Computed values

| Formula | Symmetry | Functional | Cell volume V [Å³] | Number of formula units Z | Volume per atom [Å³] |
|---|---|---|---|---|---|
| InGa3AsSb3 | Amm2 | LDA | 440.8 | 2 | 27.55 |